Simulation summary

With Meep, on r²SCAN+U with the gap of HSE06, we obtain for FeO₂₄Rh₁₅ (space group #1) (gap: HSE06, wavelength: 365, period: 100, width: 30, height: 150) a WGP extinction ratio at 365 nm of 41.1 dB and a WGP transmittance at 365 nm of 58 %.
With Meep, on r²SCAN, we obtain for Cu₄ScSi₂ (space group #136) a WGP extinction ratio at 365 nm of 27.3 dB and a WGP transmittance at 365 nm of 65 %.